PET-OMAD-S+D3(BJ) (machine-learned potential) predicts that K2CdGeS4 in C2 has a bulk modulus of 28 GPa. r²SCAN predicts that La6UO12 in R-3 has a bulk modulus of 127 GPa. r²SCAN gives TiAu4Zn3 in P4/mmm a bulk modulus of 138 GPa. r2SCAN+rVV10 predicts that Rb4La3BiSe8 in R-3m has a bulk modulus of 37 GPa.